Simulation summary

Task: estimate the r2SCAN+rVV10 result for rhombohedral In3Te4 in R-3m, No. 166.
Answer: barrier to sliding 1.88 meV/Å²

Q: What does r2SCAN+rVV10 give for Hf2AsTe2 in R3m?
A: The barrier to sliding is 1.40 meV/Å² and the barrier to sliding, at the harder gap if there are two is 1.40 meV/Å².

Task: estimate the optB88-vdW result for trigonal B2SeS in P3m1, No. 156.
Answer: barrier to sliding 0.86 meV/Å² and barrier to sliding, at the harder gap if there are two 1.14 meV/Å²

Task: estimate the r2SCAN+rVV10 result for rhombohedral Sc2CCl2 in R3m, No. 160.
Answer: barrier to sliding 0.92 meV/Å²